{"formula": "NaMoTl2F6", "sg": "Fm-3m", "xc": "G0W0+BSE", "binding energy of the lowest direct exciton [eV]": 2.499}
{"formula": "tetragonal Cu1 Fe1 La1 Si2", "sg": "No. 119", "xc": "r²SCAN", "resistivity times mean free path along worst axis [×10⁻¹⁶ Ω m²]": 24.8}
{"formula": "monoclinic Ga2 Te5", "sg": "No. 12", "case": "neutral gallium-site vacancy, 35-atom cell, Te-rich", "xc": "BEEF-vdW", "remark": "doubtful: it includes the strain energy of another functional's geometry", "formation energy [eV]": 1.28}
{"formula": "monoclinic Cr5 Rb1 S8", "sg": "No. 12", "case": "+1.5% biaxial strain in the (001) plane, other dimensions held", "xc": "mTASK", "largest spin moment on one atom [μB]": 3.442}